First-principles data

derived from the RPA on the volume (on r²SCAN's orbitals) predicts that MgCN2 [Pnnm, No. 58] has a RPA mass density of 2.56 g/cm^3.